P63/mmc Er(0001) on Aea2 Si2CN4(100) by r2SCAN+rVV10 with HSE06 band edges (remark: this method failed a lab check: a barrier's change between two metals on one substrate; 4f levels left out) -> electron barrier height 2.06 eV, hole barrier height 3.71 eV
Ba6CuPd2 [C2/m] by r2SCAN+rVV10 -> first-neighbor distance r(Ba–Pd) 3.13 Å, first-neighbor distance r(Ba–Cu) 3.20 Å
CGeTa2 [R3m] by r²SCAN -> elastic constant C11 336 GPa, elastic constant C12 149 GPa, elastic constant C13 187 GPa, elastic constant C33 344 GPa, elastic constant C44 182 GPa, elastic constant C14 -17.1 GPa
PbHf0.75Ti0.25O3/Ba0.5Sr0.5TiO3 on PbZr0.5Ti0.5O3(001) by a dielectric-dependent hybrid + spin-orbit coupling -> valence band lineup (PbHf0.75Ti0.25O3 measured from Ba0.5Sr0.5TiO3) 0.549 eV, theoretical bandgap of PbHf0.75Ti0.25O3 3.13 eV, theoretical bandgap of Ba0.5Sr0.5TiO3 3.16 eV